Calculated properties

Br1 O1 Sc1 (No. 129) by PBEsol => lowest optical phonon at the zone centre (negative if imaginary) 44.64 cm⁻¹, mean electronic relative permittivity 4.681, long-wavelength refractive index (mean over directions) 2.163, birefringence (extraordinary less ordinary index) -0.319
Hf1 O8 Zr3 (No. 21) by PET-MAD-S 1.6 (machine-learned potential) => lowest optical phonon at the zone centre (negative if imaginary) 110.1 cm⁻¹
C2 O6 Sr1 Zn1 (No. 148) by r2SCAN => lowest optical phonon at the zone centre (negative if imaginary) 79.06 cm⁻¹, mean electronic relative permittivity 2.844, long-wavelength refractive index (mean over directions) 1.687, birefringence (extraordinary less ordinary index) -0.193
Cs1 Mg2 Na1 Sb2 (No. 164), with the lattice vectors of CsNaCd₂Sb₂ by SevenNet-l3i5 (machine-learned potential) => lowest optical phonon at the zone centre (negative if imaginary) 31.82 cm⁻¹
Al1 Au2 Ga1 O4 (No. 187) by PBEsol => lowest optical phonon at the zone centre (negative if imaginary) 25.45 cm⁻¹, mean lattice thermal conductivity at 300 K 22.88 W/(m K), lattice thermal conductivity across the c axis at 300 K 24.96 W/(m K), lattice thermal conductivity along the c axis at 300 K 18.71 W/(m K), mean lattice thermal conductivity at 300 K with a single isotope of each element 22.99 W/(m K)
rock-salt PbSe (Fm-3m), +0.5% biaxial strain in the (110) plane by rVV10 => lowest optical phonon at the zone centre (negative if imaginary) 33.02 cm⁻¹
Cu1 Rb5 Sb2 (No. 166) by PBEsol => lowest optical phonon at the zone centre (negative if imaginary) 32.75 cm⁻¹
Ca1 Hg2 (No. 74) by r2SCAN (remark: doubtful) => lowest optical phonon at the zone centre (negative if imaginary) 12.57 cm⁻¹
Co4 Sc1 Zn1 (No. 216) by r2SCAN => lowest optical phonon at the zone centre (negative if imaginary) 131.4 cm⁻¹
Au2 Ca1 Sr1 Zn1 (No. 44), uniaxially strained by +2% along [001] by PBEsol => lowest optical phonon at the zone centre (negative if imaginary) 55.56 cm⁻¹
Ni2 Pd1 S4 (No. 65), at 6 gigapascals by PBEsol => lowest optical phonon at the zone centre (negative if imaginary) 74.99 cm⁻¹
Sc6InGaN8 (R3m) by PET-OMat-S+D3(BJ) (machine-learned potential) => lowest optical phonon at the zone centre (negative if imaginary) 65.53 cm⁻¹, mean lattice thermal conductivity at 300 K 9.433 W/(m K), lattice thermal conductivity across the c axis at 300 K 11.21 W/(m K), lattice thermal conductivity along the c axis at 300 K 5.877 W/(m K), mean lattice thermal conductivity at 300 K with a single isotope of each element 9.452 W/(m K)
MgZnSe2 (R3m), at 6 GPa by PBEsol => lowest optical phonon at the zone centre (negative if imaginary) 36.87 cm⁻¹, mean lattice thermal conductivity at 300 K 6.187 W/(m K), lattice thermal conductivity across the c axis at 300 K 6.522 W/(m K), lattice thermal conductivity along the c axis at 300 K 5.516 W/(m K), mean lattice thermal conductivity at 300 K with a single isotope of each element 6.348 W/(m K)
La1 Ru2 Sb2 (No. 139) by HSE06 => lowest optical phonon at the zone centre (negative if imaginary) 91.30 cm⁻¹
Co2 Si1 (No. 225), +2% (001) biaxial strain, out-of-plane dimension fixed by PET-OMat-S (machine-learned potential) => lowest optical phonon at the zone centre (negative if imaginary) 214.2 cm⁻¹
Ag3 Zn1 (No. 221) by HSE06 => lowest optical phonon at the zone centre (negative if imaginary) 98.06 cm⁻¹